Simulation summary

crystal & space group & method & result \\
\hline
Ba2PtZn3 & Fmmm, No. 69 & r2SCAN & average partial charge on barium by Bader partitioning 1.21 e; average partial charge on platinum by Bader partitioning -1.38 e; average partial charge on zinc by Bader partitioning -0.34 e \\
Ba2CuPO & P21/m & r2SCAN & incompressibility 55 GPa \\